Task: estimate the PBE+D3(BJ) result for CdInAlO$_4$ (R3m, No. 160).
Answer: unit-cell volume (hexagonal axes, Z = 3) 262.5 Å³ and volume per atom 12.50 Å³

Q: What does r²SCAN+U give for Bi$_2$Mg$_8$O$_{11}$ (P$\bar{1}$, No. 2)?
A: The unit-cell volume (42 atoms) is 469.1 Å³ and the volume per atom is 11.17 Å³.

Q: What does r²SCAN give for BaSb$_2$O$_6$ (barium antimonate) (P$\bar{3}$1m, No. 162)?
A: The unit-cell volume (9 atoms) is 142.5 Å³.

Q: What does r²SCAN give for Mg$_2$Ni$_{21}$P$_6$ (Fm$\bar{3}$m, No. 225)?
A: The unit-cell volume is 1313 Å³ and the number of formula units Z is 4.